HfCo3Ga2 (Cmmm) by DFT-r2SCAN => distance between the nearest cobalt and gallium atoms 2.51 angstrom, distance between the nearest hafnium and cobalt atoms 2.57 angstrom